DFT results

Task: estimate the r²SCAN+rVV10 result for ordered Mg$_{0.5}$Hg$_{0.5}$Se in #115 (at 300 K).
Answer: lattice thermal conductivity (a) 1.4 W/(m K), lattice thermal conductivity (b) 1.4 W/(m K) and lattice thermal conductivity (c) 0.85 W/(m K)

Q: What does r²SCAN give for In2CrS4 in Imma (at 300 K)?
A: The lattice thermal conductivity is 4.5 W/(m K), the isotopically pure lattice thermal conductivity is 4.5 W/(m K), the lattice thermal conductivity in 100 nm grains is 2.5 W/(m K), the lattice thermal diffusivity is 2.6 mm²/s, the isochoric heat capacity is 1.75 MJ/(m³ K) and the heat capacity weighted anharmonic linewidth percent of frequency is 2.2.

Task: estimate the r²SCAN+U result for F$_6$FeV in #148 (at 300 K).
Answer: lattice thermal conductivity (a) 6.8 W/(m K), lattice thermal conductivity (b) 6.8 W/(m K) and lattice thermal conductivity (c) 10 W/(m K)

Task: estimate the r²SCAN result for ZrGe in Pnma (at 600 K) (remark: metallic, and in good metals electrons carry most of the heat; by r2SCAN, their part is 27 W/(m K) at 300 K; the lattice part leaves out scattering by electrons, so may be too high).
Answer: lattice thermal conductivity 8.9 W/(m K), isotopically pure lattice thermal conductivity 9.5 W/(m K), lattice thermal conductivity in 100 nm grains 7.1 W/(m K), lattice thermal diffusivity 4.1 mm²/s, isochoric heat capacity 2.17 MJ/(m³ K) and heat capacity weighted anharmonic linewidth percent of frequency 0.99

Q: What does r²SCAN+U give for BaNiF5 in P212121 (at 600 K)?
A: The lattice thermal conductivity is 0.96 W/(m K), the isotopically pure lattice thermal conductivity is 0.96 W/(m K), the lattice thermal conductivity in 100 nm grains is 0.90 W/(m K), the lattice thermal diffusivity is 0.33 mm²/s, the isochoric heat capacity is 2.92 MJ/(m³ K) and the heat capacity weighted anharmonic linewidth percent of frequency is 6.8.

Task: estimate the r²SCAN+U result for sarcopside-type Co$_3$O$_8$P$_2$ in #14 (at 600 K).
Answer: lattice thermal conductivity (a) 2.2 W/(m K), lattice thermal conductivity (b) 2.8 W/(m K) and lattice thermal conductivity (c) 2.1 W/(m K)

Q: What does r²SCAN give for BaO$_{12}$Ru$_6$ in #85 (at 300 K) (remark: metallic, and in good metals electrons carry most of the heat; the lattice part leaves out scattering by electrons, so may be too high)?
A: The lattice thermal conductivity (a) is 3.9 W/(m K), the lattice thermal conductivity (b) is 3.9 W/(m K) and the lattice thermal conductivity (c) is 8.8 W/(m K).

Q: What does r²SCAN+U give for F$_6$NiSn in #148 (at 300 K)?
A: The lattice thermal conductivity is 7.3 W/(m K), the isotopically pure lattice thermal conductivity is 7.3 W/(m K), the lattice thermal conductivity in 100 nm grains is 5.4 W/(m K), the lattice thermal diffusivity is 2.7 mm²/s, the isochoric heat capacity is 2.65 MJ/(m³ K) and the heat capacity weighted anharmonic linewidth percent of frequency is 2.5.

Q: What does r²SCAN give for Ce$_3$CuGeS$_7$ in #173 (at 600 K)?
A: The lattice thermal conductivity is 1.2 W/(m K), the isotopically pure lattice thermal conductivity is 1.2 W/(m K), the lattice thermal conductivity in 100 nm grains is 0.93 W/(m K), the lattice thermal diffusivity is 0.66 mm²/s, the isochoric heat capacity is 1.81 MJ/(m³ K) and the heat capacity weighted anharmonic linewidth percent of frequency is 4.2.

Q: What does r²SCAN+U give for Na2Co(SeO4)2·2H2O in P-1 (at 300 K)?
A: The lattice thermal conductivity is 1.9 W/(m K), the isotopically pure lattice thermal conductivity is 1.9 W/(m K), the lattice thermal conductivity in 100 nm grains is 1.7 W/(m K), the lattice thermal diffusivity is 0.77 mm²/s and the isochoric heat capacity is 2.49 MJ/(m³ K).

Task: estimate the r²SCAN result for La$_3$O$_3$S in #148 (at 300 K).
Answer: lattice thermal conductivity 8.4 W/(m K), isotopically pure lattice thermal conductivity 8.4 W/(m K), lattice thermal conductivity in 100 nm grains 4.5 W/(m K), lattice thermal diffusivity 4.8 mm²/s, isochoric heat capacity 1.75 MJ/(m³ K) and heat capacity weighted anharmonic linewidth percent of frequency 1.9

Q: What does r²SCAN give for CaFeOSe in #62 (at 300 K)?
A: The lattice thermal conductivity (a) is 5.1 W/(m K), the lattice thermal conductivity (b) is 5.7 W/(m K) and the lattice thermal conductivity (c) is 4.0 W/(m K).